Simulation summary

[rMS-RPBEl] Ir4Zn3In3 in P2/m (remark: doubtful: the cell isn't fully relaxed): volume = 18 Å³/atom